First-principles data

1. LuOI (space group P4/nmm): r²SCAN+rVV10 heat capacity at constant volume (50 K) 27.0 J/(mol K), heat capacity at constant volume (100 K) 43.2 J/(mol K), heat capacity at constant volume (200 K) 58.2 J/(mol K), heat capacity at constant volume (298 K) 65.4 J/(mol K), heat capacity at constant volume (600 K) 72.0 J/(mol K), heat capacity at constant volume (1000 K) 73.8 J/(mol K)
2. Co4Ir3 (space group No. 160), [1-100] axis strained uniaxially by +1%: PBEsol+DMFT Sommerfeld coefficient γ 73.64 mJ/(mol K²)
3. Ag2GaSn (space group P4/mmm): r2SCAN E above hull 143 meV per atom, energy of cohesion 2.83 eV/atom, density of states at the Fermi level 0.30 per eV per atom, Sommerfeld parameter γ from the bare DOS at EF 2.80 mJ/(mol K²), ρ 8.67 g/cm^3, formation energy with SOC 0.137 eV/atom
4. GaY6Te3S2 (space group No. 12): r²SCAN+rVV10 E above hull 13 meV per atom, energy of cohesion 5.28 eV/atom, density of states at the Fermi level 0.39 per eV per atom, Sommerfeld parameter γ from the bare DOS at EF 11.0 mJ/(mol K²), ρ 5.65 g/cm^3, formation energy with SOC -1.716 eV/atom
5. AuCu6Pt (space group No. 123): r2SCAN E above hull 0.0 meV per atom, energy of cohesion 4.17 eV/atom, density of states at the Fermi level 0.23 per eV per atom, Sommerfeld parameter γ from the bare DOS at EF 4.32 mJ/(mol K²), ρ 12.6 g/cm^3, formation energy with SOC -0.114 eV/atom
6. ReHo2B6 (space group No. 55): r2SCAN (remark: 4f levels left out) E above hull 0.0 meV per atom, density of states at the Fermi level 0.19 per eV per atom, Sommerfeld parameter γ from the bare DOS at EF 3.96 mJ/(mol K²), ρ 10.04 g/cm^3, formation energy with SOC -0.713 eV/atom
7. LaZr2Ir2 (space group I4/mmm): r2SCAN E above hull 0.0 meV per atom, energy of cohesion 6.77 eV/atom, density of states at the Fermi level 0.68 per eV per atom, Sommerfeld parameter γ from the bare DOS at EF 8.00 mJ/(mol K²), ρ 10.26 g/cm^3, formation energy with SOC -0.856 eV/atom
8. Co3CeB2 (space group No. 191): r2SCAN E above hull 0.0 meV per atom, energy of cohesion 5.48 eV/atom, density of states at the Fermi level 0.42 per eV per atom, Sommerfeld parameter γ from the bare DOS at EF 5.94 mJ/(mol K²), ρ 8.53 g/cm^3 [measured: Sommerfeld coefficient 9.72 mJ/(mol K²) (specific heat)]